r²SCAN+U gives FeIn(AsO4)2 (I-4m2) an electron DOS effective mass of 12 m0, an effective density of states for electrons at T = 300 K of 1e+21 cm⁻³, an energy of the next same-spin conduction band above the lowest conduction band of 0.00 eV, an effective hole mass of 3.6 m0, a hole density-of-states effective mass of 4.7 m0 and an effective density of states at the valence band edge at 300 K of 2.5e+20 cm⁻³.

r²SCAN predicts that FrSbF6 (R-3, No. 148) has an electron DOS effective mass of 0.75 m0, an effective density of states for electrons at T = 300 K of 1.6e+19 cm⁻³, an energy separation to the next conduction band of 4.28 eV, an effective hole mass of 15 m0, a hole density-of-states effective mass of 32 m0 and an effective density of states at the valence band edge at 300 K of 4.6e+21 cm⁻³.

r²SCAN predicts that Gd2MnN3 (Immm, No. 71) has an electron DOS effective mass of 2.6 m0, an effective density of states for electrons at T = 300 K of 1.1e+20 cm⁻³, an energy of the next same-spin conduction band above the lowest conduction band of 1.10 eV, an effective hole mass of 1.0 m0, a hole density-of-states effective mass of 1.2 m0 and an effective density of states at the valence band edge at 300 K of 3.1e+19 cm⁻³.

r²SCAN+rVV10 gives Np(HF2)F4 (C2/m) an electron DOS effective mass of 21 m0, an effective density of states for electrons at T = 300 K of 2.5e+21 cm⁻³, an energy of the next same-spin conduction band above the lowest conduction band of 0.14 eV, an exchange splitting between the conduction band minima of the two spin channels of 0.44 eV, a hole density-of-states effective mass of 21 m0 and an effective density of states at the valence band edge at 300 K of 2.5e+21 cm⁻³.

r²SCAN gives RbBaPdF6 (Imma) an electron DOS effective mass of 4.6 m0, an effective density of states for electrons at T = 300 K of 2.5e+20 cm⁻³, an energy of the next same-spin conduction band above the lowest conduction band of 0.05 eV, an effective hole mass of 2.1 m0, a hole density-of-states effective mass of 8.1 m0 and an effective density of states at the valence band edge at 300 K of 5.8e+20 cm⁻³.

r²SCAN+rVV10 predicts that RaPbCl4 (P4/mmm, No. 123) has an electron DOS effective mass of 0.50 m0, an effective density of states for electrons at T = 300 K of 8.9e+18 cm⁻³, an energy separation to the next conduction band of 1.65 eV, an effective hole mass of 1.6 m0, a hole density-of-states effective mass of 2.5 m0 and an effective density of states at the valence band edge at 300 K of 1e+20 cm⁻³.

r²SCAN+U gives KMgVF6 (Imma, No. 74) an electron DOS effective mass of 32 m0, an effective density of states for electrons at T = 300 K of 4.6e+21 cm⁻³, an energy of the next same-spin conduction band above the lowest conduction band of 1.24 eV, a hole density-of-states effective mass of 37 m0, an effective density of states at the valence band edge at 300 K of 5.8e+21 cm⁻³ and a VB1–VB2 splitting in the spin channel of the VBM of 0.06 eV.

r²SCAN+rVV10 gives Mg3Se2S (Cc, No. 9) an electron DOS effective mass of 0.23 m0, an effective density of states for electrons at T = 300 K of 2.8e+18 cm⁻³, an energy separation to the next conduction band of 1.49 eV, an effective hole mass of 1.5 m0, a hole density-of-states effective mass of 3.9 m0 and an effective density of states at the valence band edge at 300 K of 1.9e+20 cm⁻³.

r²SCAN+rVV10 predicts that SrYCuTe2Se (Cmcm, No. 63) has an electron DOS effective mass of 0.55 m0, an effective density of states for electrons at T = 300 K of 1e+19 cm⁻³, an energy separation to the next conduction band of 0.41 eV, an effective hole mass of 0.60 m0, a hole density-of-states effective mass of 0.81 m0 and an effective density of states at the valence band edge at 300 K of 1.8e+19 cm⁻³.

r²SCAN+rVV10 gives C14H15BrO (P21) an electron DOS effective mass of 8.7 m0, an effective density of states for electrons at T = 300 K of 6.4e+20 cm⁻³, an energy separation to the next conduction band of 0.00 eV, an effective hole mass of 12 m0, a hole density-of-states effective mass of 8.7 m0 and an effective density of states at the valence band edge at 300 K of 6.4e+20 cm⁻³.

r²SCAN+rVV10 gives CsHgAsCl6 (P312) an electron DOS effective mass of 1.3 m0, an effective density of states for electrons at T = 300 K of 3.7e+19 cm⁻³, an energy separation to the next conduction band of 0.79 eV, an effective hole mass of 13 m0, a hole density-of-states effective mass of 10 m0 and an effective density of states at the valence band edge at 300 K of 8.4e+20 cm⁻³.

r²SCAN+U predicts that Ba4FeTaO8 (Cmmm, No. 65) has an electron DOS effective mass of 5.5 m0, an effective density of states for electrons at T = 300 K of 3.2e+20 cm⁻³, an energy of the next same-spin conduction band above the lowest conduction band of 0.29 eV, an effective hole mass of 12 m0, a hole density-of-states effective mass of 12 m0 and an effective density of states at the valence band edge at 300 K of 1e+21 cm⁻³.

r²SCAN+rVV10 predicts that PdPaI6 (C2/m, No. 12) has an electron DOS effective mass of 6.1 m0, an effective density of states for electrons at T = 300 K of 3.7e+20 cm⁻³, an energy of the next same-spin conduction band above the lowest conduction band of 0.22 eV, an effective hole mass of 1.1 m0, a hole density-of-states effective mass of 2.9 m0 and an effective density of states at the valence band edge at 300 K of 1.3e+20 cm⁻³.

r²SCAN+rVV10 gives RbLiSeCl6 (P312) an electron DOS effective mass of 6.4 m0, an effective density of states for electrons at T = 300 K of 4.1e+20 cm⁻³, an energy separation to the next conduction band of 0.10 eV, an effective hole mass of 21 m0, a hole density-of-states effective mass of 26 m0 and an effective density of states at the valence band edge at 300 K of 3.3e+21 cm⁻³.

r²SCAN gives Y3CuSnS7 (P63, No. 173) an electron DOS effective mass of 1.5 m0, an effective density of states for electrons at T = 300 K of 4.5e+19 cm⁻³, an energy separation to the next conduction band of 0.30 eV, an effective hole mass of 1.4 m0, a hole density-of-states effective mass of 2.0 m0 and an effective density of states at the valence band edge at 300 K of 7.2e+19 cm⁻³.

r²SCAN gives FrTmO2 (P63/mmc, No. 194) an electron DOS effective mass of 1.1 m0, an effective density of states for electrons at T = 300 K of 2.9e+19 cm⁻³, an energy separation to the next conduction band of 0.28 eV, an effective hole mass of 1.2 m0, a hole density-of-states effective mass of 1.4 m0 and an effective density of states at the valence band edge at 300 K of 4.4e+19 cm⁻³.

r²SCAN+rVV10 predicts that KLiBr2 (Cmcm, No. 63) has an electron DOS effective mass of 0.38 m0, an effective density of states for electrons at T = 300 K of 5.9e+18 cm⁻³, an energy separation to the next conduction band of 1.50 eV, an effective hole mass of 1.4 m0, a hole density-of-states effective mass of 3.5 m0 and an effective density of states at the valence band edge at 300 K of 1.6e+20 cm⁻³.

r²SCAN+rVV10 gives AsSeS (P21, No. 4) an electron DOS effective mass of 2.0 m0, an effective density of states for electrons at T = 300 K of 7.3e+19 cm⁻³, an energy separation to the next conduction band of 0.10 eV, an effective hole mass of 1.0 m0, a hole density-of-states effective mass of 2.0 m0 and an effective density of states at the valence band edge at 300 K of 7e+19 cm⁻³.

r²SCAN+rVV10 gives LaGaSe2 (P21/m, No. 11) an electron DOS effective mass of 0.39 m0, an effective density of states for electrons at T = 300 K of 6.2e+18 cm⁻³, an energy separation to the next conduction band of 1.08 eV, an effective hole mass of 0.30 m0, a hole density-of-states effective mass of 0.86 m0 and an effective density of states at the valence band edge at 300 K of 2e+19 cm⁻³.

r²SCAN gives KBe2P3O10 (C2/c, No. 15) an electron DOS effective mass of 0.56 m0, an effective density of states for electrons at T = 300 K of 1e+19 cm⁻³, an energy separation to the next conduction band of 1.97 eV, an effective hole mass of 24 m0, a hole density-of-states effective mass of 18 m0 and an effective density of states at the valence band edge at 300 K of 1.9e+21 cm⁻³.

r²SCAN+rVV10 gives Pb3Bi2Se2S4 (R-3m, No. 166) an electron DOS effective mass of 0.24 m0, an effective density of states for electrons at T = 300 K of 2.9e+18 cm⁻³, an energy separation to the next conduction band of 0.33 eV, an effective hole mass of 0.29 m0, a hole density-of-states effective mass of 0.28 m0 and an effective density of states at the valence band edge at 300 K of 3.7e+18 cm⁻³.